| compound | space group | case | functional | remark | result |
|---|---|---|---|---|---|
| AsSeCl | P3m1 | - | r²SCAN+rVV10 | - | As–Se nearest-neighbor distance 2.58 Å; As–Cl nearest-neighbor distance 2.72 Å |
| Ce2C2Cl | C2/c | - | DFT (r2SCAN) | - | theoretical electronic band gap 0.00 eV |
| Li$_{2}$MgSnSe$_{4}$ | Pc | - | DFT (r2SCAN) | - | heat of formation -1.12 eV/atom |
| La$_{8}$AsP$_{3}$S$_{4}$ | R$\bar{3}$m | - | r²SCAN+rVV10 | - | avg. Im ε$_{inter}$ for λ from 800 to 2500 nm 0.66 |
| cubic Laves phase LuAl2 | Fd-3m | - | DFT-PBE | - | heat of formation -0.48 eV/atom |
| LaCrO3 (110)/MoSe2 (0001) heterojunction | - | - | r²SCAN+rVV10 with HSE06 band edges | - | VBM of the film relative to the substrate -0.768 eV; CBM of the film relative to the substrate 2.24 eV |
| WSe$_{2}$ | P$\bar{6}$m2 | - | r²SCAN and r²SCAN+rVV10 | - | largest linear electro-optic coefficient 0.23 pm/V; largest product of the cubed refractive index and the Pockels coefficient 12.7 pm/V; highest n³r normalized by the relative permittivity in the field direction 0.89 pm/V |
| In2NpBr4Cl2 | C2/m | - | r²SCAN+rVV10 | - | N$_{v}$ at 300 K 6.3e+19 per cm³; VB1–VB2 splitting in the spin channel of the VBM 0.09 eV; separation of the valence-band edges of the two spin channels 0.28 eV |
| Mn$_{5}$FeCo$_{6}$ | Cmmm | - | DFT (r2SCAN) | - | d(log moment)/d(log volume) 0.27; bulk modulus of elasticity 207 GPa |
| BaAgRhF$_{6}$ | P312 | - | DFT (r2SCAN) | - | mean Bader basin volume V$_{Bader}$ of Ag 20.7 Å³; mean Bader basin volume V$_{Bader}$ of Ba 27.0 Å³; mean Bader basin volume V$_{Bader}$ of Rh 12.0 Å³; mean Bader basin volume V$_{Bader}$ of F 15.8 Å³ |
| Sr$_{4}$GaBi | C2/c | - | DFT (r2SCAN) | - | Sr–Ga nearest-neighbor distance 3.29 Å; Sr–Bi nearest-neighbor distance 3.49 Å |
| Ag$_{2}$CuSnS$_{4}$ | Fmm2 | - | PET-OMat-S (machine-learned potential) | - | cell volume per atom 22.6 Å³ per atom |
| ScAgAl$_{2}$ | Pnma | - | DFT (r2SCAN) | - | intensity reflection coefficient at 450 nm 57 %; intensity reflection coefficient at 550 nm 61 %; intensity reflection coefficient at 633 nm 60 %; intensity reflection coefficient at 650 nm 60 % |
| BaAg2 | Cmmm | - | rVV10 | doubtful: it includes the strain energy of another functional's geometry | heat of formation -0.35 eV/atom |
| TlCrHfSe$_{4}$ | P2/m | - | r²SCAN+rVV10 | - | cell volume per atom 27.1 Å³ per atom |
| CuAsSe | Pnma | - | DFT (r2SCAN) | - | 3d orbital population per Cu atom (occupied states) 9.7; centre of gravity of the occupied Cu 3d states with respect to the Fermi energy -2.77 eV; 4s orbital population per As atom (occupied states) 1.7; centre of gravity of the occupied As 4s states with respect to the Fermi energy -11.82 eV; 4p orbital population per As atom (occupied states) 3.2; 4p orbital population per Se atom (occupied states) 4.6 |
| β-SrCN2 | R-3m | (11-20) surface, 7.9 Å film | r²SCAN+rVV10 | - | surface energy per unit area 0.73 J/m^2 |
| Sr$_{3}$Mn$_{2}$GaO$_{9}$ | P$\bar{3}$m1 | - | hybrid DFT (HSE06) | - | max abs(m) in Mn atomic spheres 2.51 μ_B; max abs(m) in O atomic spheres 0.19 μ_B |
| Na$_{4}$Ni(P$_{2}$O$_{7}$)F$_{2}$ | Imma | - | r²SCAN+U | - | heat of formation -2.50 eV/atom |
| C$_{13}$H$_{13}$N$_{3}$OS | P2$_{1}$ | - | r²SCAN+rVV10 shifted to the HSE06 gap | - | direct absorption onset at α = 1 μm⁻¹ 2.93 eV; theoretical absorption edge offset above E$_{g}$ 0.00 eV; direct absorption onset at α = 10 μm⁻¹ 2.99 eV; absorption coefficient at 589 nm from direct transitions 0.00 per μm; ideal solar cell efficiency η (thickness L = 0.5 μm, direct absorption) 5.1 % |
| Cu$_{7}$P | Fm$\bar{3}$m | - | PET-MAD-S 1.6 (machine-learned potential) | - | polycrystalline longitudinal sound velocity 4.921 km/s; speed of sound (shear waves, polycrystal) 2.357 km/s; Debye characteristic temperature from elastic data 348.3 K |
| NbZn$_{2}$Ga | P4/mmm | - | DFT (r2SCAN) | - | cell volume per atom 15.0 Å³ per atom |
| ZrW2O8 | P213 | - | DFT (r2SCAN) | signs depend on the cell's orientation | piezoelectric strain coefficient d$_{14}$ 6.3 pC/N |
| BiB$_{2}$O$_{4}$F | P3$_{2}$ | 600 K | DFT (r2SCAN) | - | cubic-to-harmonic force ratio in percent at classical thermal displacements 16; four-phonon share of heat-carrying phonon scattering in per cent 17; percent of lattice heat conduction due to interband phonon tunneling 39 |